{"formula": "diindium triselenide", "sg": "Imm2, orthorhombic", "case": "Br_{Se}, at (0, 0, 0.28) on Wyckoff site 2a, growth optimized to form this defect", "xc": "r2SCAN+rVV10 with HSE06 band edges", "formation energy (charge +1, Fermi level at VBM) [eV]": -0.28, "formation energy (charge 0, Fermi level at VBM) [eV]": 0.84, "formation energy (charge -1, Fermi level at VBM) [eV]": 2.35}
{"formula": "ordered Ga₀.₇₅Al₀.₂₅P", "sg": "P4̄3m, cubic", "case": "V_{Al}, at the defect's most favorable μ limit", "xc": "r2SCAN with HSE06 band edges", "formation energy (charge +3, Fermi level at VBM) [eV]": 1.33, "formation energy (charge +2, Fermi level at VBM) [eV]": 2.13, "formation energy (charge +1, Fermi level at VBM) [eV]": 2.41, "formation energy (charge 0, Fermi level at VBM) [eV]": 3.87, "formation energy (charge -1, Fermi level at VBM) [eV]": 4.44, "formation energy (charge -2, Fermi level at VBM) [eV]": 5.53}
{"formula": "O₅S₂Sm₂Ti₂", "sg": "I4/mmm, tetragonal", "case": "V_{Ti}, at the defect's most favorable μ limit", "xc": "r2SCAN with HSE06 band edges", "formation energy (charge 0, Fermi level at VBM) [eV]": 6.56, "formation energy (charge -3, Fermi level at VBM) [eV]": 7.51, "formation energy (charge -4, Fermi level at VBM) [eV]": 7.88}
{"formula": "KS₂Tb", "sg": "R3̄m, rhombohedral", "case": "Mg_{Tb}, at the defect's most favorable μ limit", "xc": "r2SCAN+rVV10 with HSE06 band edges", "formation energy (charge +1, Fermi level at VBM) [eV]": 0.86, "formation energy (charge 0, Fermi level at VBM) [eV]": 1.21, "formation energy (charge -1, Fermi level at VBM) [eV]": 1.84}
{"formula": "CHf₂N₄", "sg": "P3̄m1, trigonal", "case": "Nᵢ, μi fixed by the host's decomposition phases", "xc": "r2SCAN with HSE06 band edges", "remark": "further charges may be stable", "formation energy (charge +3, Fermi level at VBM) [eV]": 1.36, "formation energy (charge +2, Fermi level at VBM) [eV]": 2.06, "formation energy (charge +1, Fermi level at VBM) [eV]": 2.81, "formation energy (charge 0, Fermi level at VBM) [eV]": 3.92, "formation energy (charge -1, Fermi level at VBM) [eV]": 4.90, "formation energy (charge -2, Fermi level at VBM) [eV]": 6.99}
{"formula": "In6S7", "sg": "P21/m", "case": "P on S's site, site 2e at 0.24 0.25 0.23, in the growth that favours it most", "xc": "r2SCAN with HSE06 band edges", "remark": "further charges may be stable", "formation energy (charge +3, Fermi level at VBM) [eV]": 0.05, "formation energy (charge +2, Fermi level at VBM) [eV]": 0.38, "formation energy (charge +1, Fermi level at VBM) [eV]": 1.12, "formation energy (charge 0, Fermi level at VBM) [eV]": 0.81, "formation energy (charge -1, Fermi level at VBM) [eV]": 0.99}
{"formula": "HgNa₄P₂", "sg": "R3̄m, rhombohedral", "case": "Hᵢ, at the defect's most favorable μ limit", "xc": "r2SCAN+rVV10 with HSE06 band edges", "formation energy (charge +1, Fermi level at VBM) [eV]": 0.34, "formation energy (charge -1, Fermi level at VBM) [eV]": 2.47}
{"formula": "P₂S₆Te", "sg": "R3, rhombohedral", "case": "F_{S}, Wyckoff position 9b at (0, 0.68, 0.14), most favourable chemical potential limit for the defect", "xc": "r2SCAN+rVV10 with HSE06 band edges", "formation energy (charge +1, Fermi level at VBM) [eV]": -0.01, "formation energy (charge 0, Fermi level at VBM) [eV]": 0.94, "formation energy (charge -1, Fermi level at VBM) [eV]": 2.29}
{"formula": "AgSnO(AsO4)", "sg": "C2/c", "case": "Sn on As's site, in equilibrium with the phases into which the crystal would decompose", "xc": "r2SCAN with HSE06 band edges", "remark": "further charges may be stable", "formation energy (charge 0, Fermi level at VBM) [eV]": 2.44, "formation energy (charge -1, Fermi level at VBM) [eV]": 3.68}
{"formula": "Mg₃MoN₄", "sg": "Pmn2₁, orthorhombic", "case": "Li_{Mg}, 2a site (0, 0.16, 0), in equilibrium with the host's decomposition products", "xc": "r2SCAN with HSE06 band edges", "remark": "further charges may be stable", "formation energy (charge 0, Fermi level at VBM) [eV]": 2.64, "formation energy (charge -1, Fermi level at VBM) [eV]": 3.44}
{"formula": "spinel MgSc2Se4", "sg": "Fd-3m", "case": "Zr on Sc's site, in the growth that favours it most", "xc": "r2SCAN with HSE06 band edges", "formation energy (charge +1, Fermi level at VBM) [eV]": -1.31, "formation energy (charge 0, Fermi level at VBM) [eV]": 0.43, "formation energy (charge -1, Fermi level at VBM) [eV]": 2.56}
{"formula": "2H-WS2", "sg": "P63/mmc", "case": "Ta on W's site, in the growth that favours it most", "xc": "r2SCAN+rVV10 with HSE06 band edges", "formation energy (charge 0, Fermi level at VBM) [eV]": 0.12, "formation energy (charge -1, Fermi level at VBM) [eV]": 0.22}
{"formula": "bixbyite lanthana", "case": "Oᵢ, at the defect's most favorable μ limit", "xc": "r2SCAN with HSE06 band edges", "formation energy (charge +1, Fermi level at VBM) [eV]": 1.09, "formation energy (charge 0, Fermi level at VBM) [eV]": 1.47, "formation energy (charge -1, Fermi level at VBM) [eV]": 3.26, "formation energy (charge -2, Fermi level at VBM) [eV]": 4.43}
{"formula": "potassium lanthanum sulfide", "sg": "R3̄m, rhombohedral", "case": "V_{La}, at the defect's most favorable μ limit", "xc": "r2SCAN+rVV10 with HSE06 band edges", "remark": "further charges may be stable", "formation energy (charge -3, Fermi level at VBM) [eV]": 7.85}
{"formula": "BaB2Se6", "sg": "Cmce", "case": "Br on Se's site, site 8f at 0 0.1 0.36, in the growth that favours it most", "xc": "r2SCAN with HSE06 band edges", "remark": "further charges may be stable", "formation energy (charge +1, Fermi level at VBM) [eV]": 0.66, "formation energy (charge -1, Fermi level at VBM) [eV]": 2.83}
{"formula": "Cd₂MgSe₄Zn", "sg": "I4̄, tetragonal", "case": "Pr_{Cd}, Wyckoff 2c, x = 0, y = 0.5, z = 0.25, in the chemical potential limit that most favors the defect", "xc": "r2SCAN+rVV10 with HSE06 band edges", "remark": "further charges may be stable", "formation energy (charge +1, Fermi level at VBM) [eV]": -0.26, "formation energy (charge 0, Fermi level at VBM) [eV]": 1.94}
{"formula": "rock-salt BaSe", "sg": "Fm-3m", "case": "interstitial Se, in the growth that favours it most", "xc": "r2SCAN+rVV10 with HSE06 band edges", "formation energy (charge +2, Fermi level at VBM) [eV]": 0.64, "formation energy (charge +1, Fermi level at VBM) [eV]": 1.03, "formation energy (charge 0, Fermi level at VBM) [eV]": 1.46, "formation energy (charge -2, Fermi level at VBM) [eV]": 6.58}
{"formula": "Li₃NaO₄Si", "sg": "I4₁/a, tetragonal", "case": "P_{Si}, at the defect's most favorable μ limit", "xc": "r2SCAN with HSE06 band edges", "remark": "further charges may be stable", "formation energy (charge +1, Fermi level at VBM) [eV]": -3.73, "formation energy (charge -1, Fermi level at VBM) [eV]": 8.11}
{"formula": "BaSr2GaO4F", "sg": "I4/mcm", "case": "F vacancy, in the growth that favours it most", "xc": "r2SCAN with HSE06 band edges", "formation energy (charge +1, Fermi level at VBM) [eV]": -2.61, "formation energy (charge 0, Fermi level at VBM) [eV]": 1.03, "formation energy (charge -1, Fermi level at VBM) [eV]": 6.09}
{"formula": "RbBiCr4O14", "sg": "P21/c", "case": "Pb on Bi's site, in equilibrium with the phases into which the crystal would decompose", "xc": "r2SCAN with HSE06 band edges", "formation energy (charge +1, Fermi level at VBM) [eV]": -0.13, "formation energy (charge 0, Fermi level at VBM) [eV]": 1.31, "formation energy (charge -1, Fermi level at VBM) [eV]": 2.50}
{"formula": "Al₂Ru₃Si₃", "sg": "P1̄, triclinic", "case": "V_{Si}, Wyckoff position 2i (0.27, 0.03, 0.52), at the chemical potential limit that most favours the defect", "xc": "r2SCAN with HSE06 band edges", "formation energy (charge 0, Fermi level at VBM) [eV]": 1.76, "formation energy (charge -1, Fermi level at VBM) [eV]": 1.77, "formation energy (charge -2, Fermi level at VBM) [eV]": 1.77, "formation energy (charge -3, Fermi level at VBM) [eV]": 1.79, "formation energy (charge -4, Fermi level at VBM) [eV]": 1.82}
{"formula": "B₂BaO₇Sb₂", "sg": "R32, rhombohedral", "case": "Oᵢ, at the defect's most favorable μ limit", "xc": "r2SCAN with HSE06 band edges", "remark": "further charges may be stable", "formation energy (charge 0, Fermi level at VBM) [eV]": 1.59, "formation energy (charge -2, Fermi level at VBM) [eV]": 7.09}
{"formula": "Cu2InAlS4", "sg": "I-4", "case": "Co on Cu's site, site 2a at 0 0 0, in the growth that favours it most", "xc": "r2SCAN with HSE06 band edges", "remark": "further charges may be stable", "formation energy (charge +1, Fermi level at VBM) [eV]": -0.83, "formation energy (charge 0, Fermi level at VBM) [eV]": 0.43, "formation energy (charge -1, Fermi level at VBM) [eV]": 2.90}
{"formula": "bytízite (Cu₃SbSe₃)", "case": "F_{Se}, position 8d, fractional coordinates 0.16, 0.06, 0.84, growth limit with the lowest E_form for this defect", "xc": "r2SCAN with HSE06 band edges", "formation energy (charge +1, Fermi level at VBM) [eV]": 0.77, "formation energy (charge -1, Fermi level at VBM) [eV]": 2.18}
{"formula": "BiSb₃Te₆", "sg": "R3̄m, rhombohedral", "case": "Bi_{Sb}, at the defect's most favorable μ limit", "xc": "r2SCAN+rVV10 with HSE06 band edges", "formation energy (charge 0, Fermi level at VBM) [eV]": 0.00}
{"formula": "Ag₂BeSe₄Sn", "sg": "I4̄, tetragonal", "case": "V_{Ag}, at (0, 0, 0) on Wyckoff site 2a, growth optimized to form this defect", "xc": "r2SCAN+rVV10 with HSE06 band edges", "formation energy (charge 0, Fermi level at VBM) [eV]": 0.91, "formation energy (charge -1, Fermi level at VBM) [eV]": 0.97}
{"formula": "In₂Se₄Sr", "sg": "Fddd, orthorhombic", "case": "V_{Sr}, Wyckoff position 8b at (0.12, 0.12, 0.62), most favourable chemical potential limit for the defect", "xc": "r2SCAN+rVV10 with HSE06 band edges", "formation energy (charge +2, Fermi level at VBM) [eV]": 0.81, "formation energy (charge +1, Fermi level at VBM) [eV]": 2.25, "formation energy (charge 0, Fermi level at VBM) [eV]": 2.01, "formation energy (charge -1, Fermi level at VBM) [eV]": 2.87, "formation energy (charge -2, Fermi level at VBM) [eV]": 3.73}
{"formula": "Al₂GaN₃", "sg": "Cc, monoclinic", "case": "O_{N}, at (0.37, 0.41, 0.12) on Wyckoff site 4a, growth optimized to form this defect", "xc": "r2SCAN with HSE06 band edges", "remark": "further charges may be stable", "formation energy (charge +1, Fermi level at VBM) [eV]": -2.02, "formation energy (charge -1, Fermi level at VBM) [eV]": 6.74}
{"formula": "As₄BeGe₂Zn", "sg": "I4̄2m, tetragonal", "case": "V_{As}, at the defect's most favorable μ limit", "xc": "r2SCAN with HSE06 band edges", "remark": "further charges may be stable", "formation energy (charge 0, Fermi level at VBM) [eV]": 1.95, "formation energy (charge -1, Fermi level at VBM) [eV]": 2.67}
{"formula": "AgBS2", "sg": "R3c", "case": "interstitial Ag, in the growth that favours it most", "xc": "r2SCAN with HSE06 band edges", "remark": "further charges may be stable", "formation energy (charge +1, Fermi level at VBM) [eV]": -0.25, "formation energy (charge 0, Fermi level at VBM) [eV]": 1.81, "formation energy (charge -1, Fermi level at VBM) [eV]": 3.78}
{"formula": "B-type scandia", "sg": "C2/m, monoclinic", "case": "Liᵢ, at the defect's most favorable μ limit", "xc": "r2SCAN with HSE06 band edges", "remark": "further charges may be stable", "formation energy (charge +1, Fermi level at VBM) [eV]": -3.04}
{"formula": "Zn2WO4", "sg": "C2/c", "case": "Co on Zn's site, in the growth that favours it most", "xc": "r2SCAN with HSE06 band edges", "formation energy (charge +1, Fermi level at VBM) [eV]": 1.13, "formation energy (charge 0, Fermi level at VBM) [eV]": 1.33, "formation energy (charge -1, Fermi level at VBM) [eV]": 2.42}